Calculated properties

trigonal Lu₂ZrN₂ (space group P3̄m1) by r²SCAN+rVV10 -> conventional cell volume 78.50 Å³, number of formula units Z 1
rhombohedral HgMnTe₂ (space group R3m) by r²SCAN+rVV10 -> conventional cell volume (hexagonal axes, Z = 3) 323.2 Å³
tetragonal IrTlGe (space group P4/nmm) by r²SCAN+rVV10 -> conventional cell volume 137.6 Å³, number of formula units Z 2
ZnPd2In (space group Fm-3m) by DFT-r2SCAN -> conventional cell volume 252.1 Å³, number of atoms in the cell 16
trigonal BaCoIrO₆ (space group P312) by LAK -> conventional cell volume 129.5 Å³, number of formula units Z 1
NiAs-type AlP (space group P6₃/mmc) by DFT-r2SCAN -> conventional cell volume (Z = 2) 63.72 Å³
monoclinic TiMo₇ (space group C2/m) by DFT-r2SCAN -> conventional cell volume 250.4 Å³, number of formula units Z 2, volume per atom 15.65 Å³
SnSi3Ge6 (space group Cm) by DFT-PBEsol -> conventional cell volume 458.6 Å³, number of formula units Z 2